Simulation summary

SCAN predicts that rocksalt ZrN has a cell volume (8 atoms) of 96.32 Å³.
r2SCAN gives GaNi₁₄Sb (P4/mmm) a unit cell volume of 179.2 Å³ and a number of atoms in the cell of 16.
PET-MAD-S 1.6 (machine-learned potential) predicts that hcp Hf (P6₃/mmc) has a volume of the conventional unit cell (2 atoms) of 45.03 Å³.
PET-OMat-S (machine-learned potential) gives Ag3Cu5 (P2/m) a cell volume (8 atoms) of 113.5 Å³ and a volume per atom of 14.19 Å³.
PBEsol predicts that IrTa₃Zr₂ (P6₃/mmc) has a unit cell volume of 226.8 Å³ and a number of atoms in the cell of 12.
PBE gives ZrTiSi4 (F222) a volume of the conventional unit cell of 373.2 Å³, a number of formula units Z of 4 and a volume per atom of 15.55 Å³.
PET-OMat-S (machine-learned potential) gives WV (Fd3̄m) a conventional cell volume (Z = 8) of 237.4 Å³.
PBEsol predicts that Al₃Ni₂PdHf₃ (P6̄2m) has a unit-cell volume of 143.1 Å³ and a number of atoms in the cell of 9.
r2SCAN gives InMg₃B₂ (P3m1) a unit cell volume of 95.10 Å³ and a number of atoms in the cell of 6.
r2SCAN gives AlIn₆BN₂P₆ (Imm2) a volume of the conventional unit cell (32 atoms) of 652.1 Å³.
PET-MAD-S 1.6 (machine-learned potential) predicts that Y₄Te₅Se₃ (Fmm2) has a volume of the unit cell of 1284 Å³ and a number of formula units Z of 4.
rev-vdW-DF2 predicts that AgCuC₄N₆ (Amm2) has a unit cell volume of 661.1 Å³ and a number of formula units Z of 4.
PET-OMAD-S (machine-learned potential) predicts that PbSc₃C (Pm3̄m) has a cell volume V of 91.45 Å³, a number of formula units Z of 1 and a volume per atom of 18.29 Å³.
MS1 predicts that YKFr₂Br₆ (Fm3̄m) has a unit-cell volume of 1697 Å³ and a number of atoms in the cell of 40.
SevenNet-l3i5 (machine-learned potential) predicts that Co₂Sc (P6₃/mmc) has a unit cell volume (12 atoms) of 163.4 Å³.
r2SCAN gives InAl₃S₂Se₄ (P1) a unit-cell volume of 254.7 Å³ and a number of atoms in the cell of 10.
r2SCAN+rVV10 gives Pb₂TlS₂Cl (I4/mmm) a volume of the conventional unit cell (Z = 2) of 338.3 Å³.
PET-OMat-S (machine-learned potential) predicts that SnAu₅ (R32) has a volume of the conventional unit cell (hexagonal axes) of 340.1 Å³, a number of formula units Z of 3 and a volume per atom of 18.90 Å³.
PET-OMat-S (machine-learned potential) gives CaMgS2 (P4/mmm) a unit cell volume of 83.32 Å³ and a number of atoms in the cell of 4.
mBEEF gives Mo₂Ta₃ (I4/mmm) a unit cell volume of 163.8 Å³, a number of formula units Z of 2 and a volume per atom of 16.38 Å³.
SevenNet-0 (machine-learned potential) gives Zn₂Ni₆N (P4/mmm) a cell volume V of 99.12 Å³ and a number of atoms in the cell of 9.
PBEsol gives Zn₄SeSTe₂ (Fmm2) a volume of the unit cell of 775.0 Å³ and a number of formula units Z of 4.
r2SCAN gives CuCaO₂ (P4/mmm) a unit cell volume of 46.64 Å³ and a number of atoms in the cell of 4.
PBE predicts that Zr₃Si₃N₈ (P6̄) has a volume of the unit cell (Z = 1) of 194.0 Å³ and a volume per atom of 13.86 Å³.
r2SCAN gives Tl₃CsF₄ (Pmc2₁) a cell volume V of 381.4 Å³, a number of atoms in the cell of 16 and a volume per atom of 23.84 Å³.
r2SCAN predicts that PtK₂Sb₂ (Cmcm) has a volume of the conventional unit cell of 663.2 Å³, a number of formula units Z of 4 and a volume per atom of 33.16 Å³.
LDA predicts that Zr₂SrBaO₆ (P4/mmm) has a unit cell volume of 140.6 Å³ and a number of atoms in the cell of 10.
r2SCAN gives HfSrF₆ (Cmme) a unit cell volume of 436.2 Å³, a number of atoms in the cell of 32 and a volume per atom of 13.63 Å³.
PBE predicts that ZrTiO2S2 (Cmmm) has a unit-cell volume of 190.3 Å³ and a number of atoms in the cell of 12.
PET-MAD-S 1.6 (machine-learned potential) gives Sn₃GeC₂Pb₂ (R3m) a cell volume (hexagonal axes) of 573.9 Å³ and a number of formula units Z of 3.
PBEsol gives Heusler SnCo₂Ti (Fm3̄m) a cell volume (16 atoms) of 216.7 Å³.
r2SCAN+rVV10 gives Si₂CGe (Pmm2) a conventional cell volume (Z = 1) of 61.77 Å³.